Simulation summary

Q: What does DFT (r2SCAN) give for LaCu4Au8 in I4/mmm, no. 139?
A: The energy above hull is 0.0 meV/atom, the cohesive energy is 3.91 eV/atom, the states at Fermi level is 0.29 per eV per atom, the unenhanced Sommerfeld coefficient is 8.8 mJ/(mol K²), the density is 14.78 g/cm³ and the formation energy with spin-orbit coupling is -0.304 eV/atom.

Q: What does DFT (r2SCAN) give for BaIn2 in P6_3/mmc, no. 194?
A: The energy above hull is 19 meV/atom, the cohesive energy is 2.91 eV/atom, the states at Fermi level is 0.04 per eV per atom, the unenhanced Sommerfeld coefficient is 0.27 mJ/(mol K²) and the density is 6.12 g/cm³.

Task: estimate the DFT (r2SCAN) result for BaZn2Ga2 in I4/mmm, no. 139.
Answer: energy above hull 54 meV/atom, cohesive energy 2.49 eV/atom, states at Fermi level 0.42 per eV per atom, unenhanced Sommerfeld coefficient 5.00 mJ/(mol K²) and density 6.15 g/cm³

Q: What does DFT (r2SCAN) give for Mg2Co2In in Immm?
A: The energy above hull is 208 meV/atom, the cohesive energy is 2.92 eV/atom, the states at Fermi level is 0.31 per eV per atom, the unenhanced Sommerfeld coefficient is 3.60 mJ/(mol K²) and the density is 5.52 g/cm³.